Pm-3m NiAl(110) on Fm-3m ZrC(100); r2SCAN+rVV10; work of separation 2.16 J/m²; shortest distance across 1.96 Å; contact potential 0.74 eV
P-3m1 ZrTe2(0001) on P6222 TaGe2(10-10); r2SCAN+rVV10; work of separation 1.06 J/m²; shortest distance across 2.75 Å; contact potential 0.957 eV
Hf (0001)/BiOI (001) junction; r2SCAN+rVV10 (remark: this method failed a lab check: work of separation); work of separation 0.88 J/m²
Fm-3m NaCl(100) on Pnma CaZrO3(010); r2SCAN+rVV10; work of separation 1.11 J/m²; shortest distance across 2.34 Å; interface dipole -0.109 eV
Ta2Si (112)/t-ZrO2 (100) junction, lattice match 2; r2SCAN+rVV10 (remark: this method failed a lab check: work of separation); work of separation 2.09 J/m²
P42/mnm TaO2(101) on P63/mmc CuAlO2(11-20), fit 2; r2SCAN+rVV10 (remark: this method failed a lab check: work of separation); work of separation 1.67 J/m²
NbAu2 (11-20)/zinc-blende BN (100) junction; r2SCAN+rVV10 (remark: this method failed a lab check: work of separation); work of separation 2.87 J/m²
Ca (111)/Cr2AlC (0001) junction; r2SCAN+rVV10; work of separation 2.37 J/m²; shortest distance across 2.83 Å; contact potential -1.52 eV
Pd2Si (0001)/Au (111) junction, lattice match 2; r2SCAN+rVV10; work of separation 2.32 J/m²; shortest distance across 2.35 Å; contact potential -0.564 eV
Ti5Si4 (100)/Cu2GeTe3 (010) junction; r2SCAN+rVV10; work of separation 2.07 J/m²; shortest distance across 2.31 Å; contact potential -0.817 eV
Im-3m Na(110) on P63/mcm Hf5Al3N(10-10); r2SCAN+rVV10; work of separation 1.32 J/m²; shortest distance across 3.09 Å; contact potential -1.70 eV
ZrB12 (100)/SnO (001) junction; r2SCAN+rVV10 (remark: this method failed a lab check: work of separation); work of separation 1.24 J/m²
Fm-3m LaBi(100) on Fm-3m DyH2(111); r2SCAN+rVV10; work of separation 1.08 J/m²; shortest distance across 2.47 Å; contact potential 0.80 eV
TiO2 (110) (P42/mnm)/InP (110) junction; r2SCAN+rVV10; work of separation 0.42 J/m²; shortest distance across 1.61 Å; interface dipole 0.78 eV
hexagonal MoS2 (0001)/Na2Se (111) junction; r2SCAN+rVV10; work of separation 0.300 J/m²; shortest distance across 2.87 Å; interface dipole 0.616 eV
I-42d CuGaSe2(110) on I-42d ZnSnP2(110); r2SCAN+rVV10; work of separation 1.55 J/m²; shortest distance across 2.21 Å; interface dipole 0.0344 eV
Hf5Ge3 (10-10)/BaB2Se6 (001) junction; r2SCAN+rVV10 (remark: this method failed a lab check: work of separation); work of separation 2.94 J/m²
R-3m CuGaO2(01-12) on C2/m Ga2O3(100); r2SCAN+rVV10; work of separation 1.69 J/m²; shortest distance across 1.94 Å; interface dipole 0.37 eV
AuSn (0001)/NbRh3 (110) junction; r2SCAN+rVV10; work of separation 3.65 J/m²; shortest distance across 2.61 Å; contact potential 0.28 eV
ScNi2 (111)/YNi2 (111) junction; r2SCAN+rVV10; work of separation 4.22 J/m²; shortest distance across 2.51 Å; contact potential 1.44 eV
Pt (111)/SiC (110) (F-43m) junction, lattice match 2; r2SCAN+rVV10 (remark: this method failed a lab check: work of separation); work of separation 4.01 J/m²
AlInN2 (010) [wurtzite (10-10)]/AgInO2 (11-20) junction; r2SCAN+rVV10; work of separation 2.31 J/m²; shortest distance across 2.09 Å; interface dipole 0.704 eV
La2Hf2O7 (110)/Ca3WO6 (010) junction; r2SCAN+rVV10; work of separation 1.04 J/m²; shortest distance across 2.01 Å; interface dipole -0.30 eV
NdSe (100)/TaO2 (100) junction; r2SCAN+rVV10; work of separation 1.24 J/m²; shortest distance across 2.27 Å; contact potential -2.00 eV
Fm-3m SrF2(110) on P4/nmm NdOCl(001); r2SCAN+rVV10; work of separation 0.344 J/m²; shortest distance across 2.99 Å; interface dipole -0.291 eV
CuAu3 (100)/CdZnTe2 (001) [zincblende (100)] junction; r2SCAN+rVV10 (remark: this method failed a lab check: work of separation); work of separation 1.10 J/m²
CsBr (110)/SiC (110) (F-43m) junction; r2SCAN+rVV10; work of separation 0.654 J/m²; shortest distance across 2.56 Å; interface dipole -2.74 eV
Cu2HgSiTe4 (110)/Sr2GeSe4 (100) junction; r2SCAN+rVV10; work of separation 0.567 J/m²; shortest distance across 2.28 Å; interface dipole 0.931 eV
La2O2S (0001)/cubic HfO2 (111) junction; r2SCAN+rVV10; work of separation 1.65 J/m²; shortest distance across 2.07 Å; interface dipole -1.56 eV
ZnO (10-10)/AlInN2 (010) [wurtzite (10-10)] junction; r2SCAN+rVV10; work of separation 3.03 J/m²; shortest distance across 1.98 Å; interface dipole 0.316 eV
P63/mmc Os(0001) on Fm-3m HfN(100); r2SCAN+rVV10; work of separation 3.63 J/m²; shortest distance across 2.77 Å; contact potential 3.35 eV
F-43m BP(110) on F-43m HoAuSn(110); r2SCAN+rVV10; work of separation 1.87 J/m²; shortest distance across 2.42 Å; interface dipole 1.20 eV